We ran r²SCAN on K2Ca(SO4)2 (R-3m) and found that its electron effective mass mn* (density of states) is 0.70 m₀, its electron effective density of states (Nc) at 300 K is 1.5e+19 cm^-3, its energy offset of the second conduction band from the first is 0.35 eV, its hole effective mass is 7.1 m₀, its effective hole mass for density of states calculations is 7.7 m₀ and its 300 K effective density of valence-band states NV is 5.4e+20 cm^-3.
We ran r²SCAN on Ba4PdTaO8 (Cmmm, orthorhombic) and found that its electron effective mass mn* (density of states) is 3.4 m₀, its electron effective density of states (Nc) at 300 K is 1.6e+20 cm^-3, its ΔE to next CB (same spin) is 0.52 eV, its hole effective mass is 0.95 m₀, its effective hole mass for density of states calculations is 4.0 m₀ and its 300 K effective density of valence-band states NV is 2e+20 cm^-3.
We ran r2SCAN+U on BaFe(AsO4)2 (C2/m, monoclinic) and found that its electron effective mass mn* (density of states) is 11 m₀, its electron effective density of states (Nc) at 300 K is 9.4e+20 cm^-3, its ΔE to next CB (same spin) is 1.56 eV, its hole effective mass is 9.5 m₀, its effective hole mass for density of states calculations is 12 m₀ and its 300 K effective density of valence-band states NV is 1.1e+21 cm^-3.
We ran r²SCAN on K2Pt(CN)6 (P-31m, trigonal) and found that its electron effective mass mn* (density of states) is 14 m₀, its electron effective density of states (Nc) at 300 K is 1.3e+21 cm^-3, its energy offset of the second conduction band from the first is 0.00 eV, its hole effective mass is 6.2 m₀, its effective hole mass for density of states calculations is 11 m₀ and its 300 K effective density of valence-band states NV is 8.7e+20 cm^-3.
We ran r²SCAN on PaPuO4 (R-3m, rhombohedral) and found that its electron effective mass mn* (density of states) is 4.9 m₀, its electron effective density of states (Nc) at 300 K is 2.7e+20 cm^-3, its ΔE to next CB (same spin) is 0.02 eV, its hole effective mass is 5.5 m₀, its effective hole mass for density of states calculations is 8.3 m₀ and its 300 K effective density of valence-band states NV is 6e+20 cm^-3.
When orthorhombic CsPbCl3 (Pnma) is calculated with r2SCAN+rVV10, the electron effective mass mn* (density of states) is 0.54 m₀, the electron effective density of states (Nc) at 300 K is 1e+19 cm^-3, the energy offset of the second conduction band from the first is 0.00 eV, the hole effective mass is 0.31 m₀, the effective hole mass for density of states calculations is 0.30 m₀ and the 300 K effective density of valence-band states NV is 4.2e+18 cm^-3.
When C8H12I2N4Se2 (P-1, triclinic) is calculated with r2SCAN+rVV10, the electron effective mass mn* (density of states) is 7.9 m₀, the electron effective density of states (Nc) at 300 K is 5.6e+20 cm^-3, the energy offset of the second conduction band from the first is 0.01 eV, the hole effective mass is 5.4 m₀, the effective hole mass for density of states calculations is 4.7 m₀ and the 300 K effective density of valence-band states NV is 2.5e+20 cm^-3.
We ran r2SCAN+rVV10 on SrS2O6 (R3, rhombohedral) and found that its electron effective mass mn* (density of states) is 1.3 m₀, its electron effective density of states (Nc) at 300 K is 3.7e+19 cm^-3, its energy offset of the second conduction band from the first is 0.81 eV, its hole effective mass is 2.6 m₀, its effective hole mass for density of states calculations is 5.7 m₀ and its 300 K effective density of valence-band states NV is 3.4e+20 cm^-3.
When C2H7NO2S (P21/c) is calculated with r2SCAN+rVV10, the electron effective mass mn* (density of states) is 0.90 m₀, the electron effective density of states (Nc) at 300 K is 2.1e+19 cm^-3, the energy offset of the second conduction band from the first is 0.77 eV, the hole effective mass is 4.3 m₀, the effective hole mass for density of states calculations is 6.4 m₀ and the 300 K effective density of valence-band states NV is 4.1e+20 cm^-3.
When CuNiV4O12 (C2) is calculated with r2SCAN+U, the electron effective mass mn* (density of states) is 4.5 m₀, the electron effective density of states (Nc) at 300 K is 2.4e+20 cm^-3, the ΔE to next CB (same spin) is 1.15 eV, the opposite-spin CB edge relative to the overall CB minimum is 1.20 eV, the hole effective mass is 30 m₀ and the effective hole mass for density of states calculations is 8.5 m₀.
When ordered AgCd0.5Zn1.5GaS4 (P1, triclinic) is calculated with r²SCAN, the electron effective mass mn* (density of states) is 0.19 m₀, the electron effective density of states (Nc) at 300 K is 2.1e+18 cm^-3, the energy offset of the second conduction band from the first is 1.09 eV, the hole effective mass is 1.3 m₀, the effective hole mass for density of states calculations is 1.6 m₀ and the 300 K effective density of valence-band states NV is 4.9e+19 cm^-3.
When NaSmSiO4 (Pnma, orthorhombic) is calculated with r²SCAN, the electron effective mass mn* (density of states) is 0.53 m₀, the electron effective density of states (Nc) at 300 K is 9.8e+18 cm^-3, the energy offset of the second conduction band from the first is 0.83 eV, the hole effective mass is 3.2 m₀, the effective hole mass for density of states calculations is 6.4 m₀ and the 300 K effective density of valence-band states NV is 4.1e+20 cm^-3.
We ran r²SCAN on Sr2OsO5(OH) (P1, triclinic) and found that its electron effective mass mn* (density of states) is 3.6 m₀, its electron effective density of states (Nc) at 300 K is 1.7e+20 cm^-3, its ΔE to next CB (same spin) is 0.24 eV, its hole effective mass is 12 m₀, its effective hole mass for density of states calculations is 9.7 m₀ and its 300 K effective density of valence-band states NV is 7.6e+20 cm^-3.
We ran r²SCAN on PbEu(OH)2Br2 (Cm, monoclinic) and found that its electron effective mass mn* (density of states) is 1.3 m₀, its electron effective density of states (Nc) at 300 K is 3.6e+19 cm^-3, its ΔE to next CB (same spin) is 0.99 eV, its opposite-spin CB edge relative to the overall CB minimum is 0.04 eV, its effective hole mass for density of states calculations is 27 m₀ and its 300 K effective density of valence-band states NV is 3.5e+21 cm^-3.
When hambergite (Be2(BO3)(OH)) is calculated with r²SCAN, the electron effective mass mn* (density of states) is 0.56 m₀, the electron effective density of states (Nc) at 300 K is 1e+19 cm^-3, the energy offset of the second conduction band from the first is 0.85 eV, the hole effective mass is 3.3 m₀, the effective hole mass for density of states calculations is 3.4 m₀ and the 300 K effective density of valence-band states NV is 1.6e+20 cm^-3.
We ran r2SCAN+rVV10 on Ba2MgHfSe5 (Cmc21, orthorhombic) and found that its electron effective mass mn* (density of states) is 0.83 m₀, its electron effective density of states (Nc) at 300 K is 1.9e+19 cm^-3, its energy offset of the second conduction band from the first is 0.19 eV, its hole effective mass is 1.4 m₀, its effective hole mass for density of states calculations is 1.5 m₀ and its 300 K effective density of valence-band states NV is 4.7e+19 cm^-3.